{"formula": "monoclinic ScTi3O6", "sg": "#12", "xc": "r2SCAN+U", "magnetization M [μ_B/atom]": 0.0}
{"formula": "tetragonal AgAlGeTe4", "sg": "#82", "xc": "HSE06 + SOC", "intrinsic Seebeck coefficient along the a axis at 600 K [μV/K]": 77, "intrinsic Seebeck coefficient along the a axis at 900 K [μV/K]": 28, "undoped c-axis Seebeck coefficient at 600 K [μV/K]": -272, "undoped c-axis Seebeck coefficient at 900 K [μV/K]": -189}
{"formula": "monoclinic AgHgPS4", "sg": "#7", "case": "(001)-oriented surface, outermost layer half a layer of Hg, subsurface S, from the bulk band edges", "xc": "DFT-r2SCAN", "E_vac − E_VBM [eV]": 6.0}
{"formula": "cubic TaNbMoPd", "sg": "#216", "xc": "PBEsol+SOC", "density of states within about 0.2 eV of the Fermi energy [states/eV per atom]": 1.122}